Simulation summary

calcium bismuth selenide CaBiSe3 (C2/m, No. 12)
functional: PET-OMAD-S (machine-learned potential)
minimum optical phonon frequency ω_min at the Γ point (imaginary modes negative): 14.52 cm^-1